Calculated properties

rhombohedral diantimony tritelluride
functional: G₀W₀@HSE06 with spin-orbit coupling
signed inversion gap at the G0W0 level (negative when bands are inverted): -0.18 eV
G0W0 class margin: 0.18 eV